First-principles data

We ran r2SCANh on CdGa<sub>25</sub>P<sub>25</sub>S (space group R3, no. 146) and found that its magnetic moment is 0.00 μB/formula unit. We ran PBE on Pb3I5Cl (space group P-1) and found that its magnetic moment is 0.00 μB/formula unit. When Fe<sub>2</sub>Pd<sub>3</sub>Au intermetallic (space group Cmmm, no. 65) is calculated with r2SCAN (remark: another spin order may be lower), the magnetic moment is 7.51 μB/formula unit. When CuNi2O4 (space group Fd-3m) is calculated with revTPSS, the magnetic moment is 1.00 μB/formula unit. When SiP2S6 (space group R3) is calculated with r2SCAN+rVV10, the magnetic moment is 0.00 μB/formula unit. When tantalum molybdenum sulfide (TaMoS<sub>4</sub>) (space group P-6m2, no. 187) is calculated with r2SCAN, the magnetic moment is 0.59 μB/formula unit. When calcium cobalt arsenide (CaCo<sub>2</sub>As<sub>2</sub>) (space group I4/mmm, no. 139) is calculated with PBE, the magnetic moment is 1.32 μB/formula unit. We ran PBE on Ga(OH)F<sub>2</sub> (space group Pna2<sub>1</sub>, no. 33) and found that its magnetic moment is 0.00 μB/formula unit. When LiBO<sub>2</sub> (lithium metaborate) (space group P2<sub>1</sub>, no. 4) is calculated with r2SCAN, the magnetic moment is 0.00 μB/formula unit. We ran PBEsol on FeCdIn<sub>5</sub> intermetallic (space group Ama2, no. 40) (remark: another spin order may be lower) and found that its magnetic moment is 1.67 μB/formula unit. When potassium bismuth oxide (K<sub>3</sub>Bi<sub>3</sub>O<sub>8</sub>) (space group P-3, no. 147) is calculated with r2SCAN+D3, the magnetic moment is 0.00 μB/formula unit. When Lu<sub>2</sub>Cu<sub>2</sub>O<sub>2</sub>(OH)SeS (space group R-3m, no. 166) is calculated with r2SCAN+D4, the magnetic moment is 0.00 μB/formula unit. When CrAsO<sub>4</sub> (chromium arsenate) (space group P2<sub>1</sub>/c, no. 14) is calculated with r2SCAN+U+rVV10, the magnetic moment is 0.00 μB/formula unit. When ReCl<sub>4</sub> (rhenium tetrachloride) (space group C2, no. 5) is calculated with r2SCAN+rVV10, the magnetic moment is 0.00 μB/formula unit. When strontium gallium silicide (Sr<sub>2</sub>Ga<sub>3</sub>Si) (space group P-6m2, no. 187) is calculated with r2SCAN, the magnetic moment is 0.00 μB/formula unit. When LaYPb<sub>6</sub> intermetallic (space group Fm-3m, no. 225) is calculated with r2SCAN, the magnetic moment is 0.00 μB/formula unit. We ran WC on L12 Fe<sub>3</sub>Ni (space group Pm-3m, no. 221) and found that its magnetic moment is 8.12 μB/formula unit. When MnFeNi<sub>6</sub> intermetallic (space group Fm-3m, no. 225) is calculated with r2SCAN, the magnetic moment is 10.92 μB/formula unit.